First-principles data

GGA-PBEsol predicts that CaAl2Si2-type Mg2BaAs2 has an entropy (298.15 K) of 172.20 J/(mol K).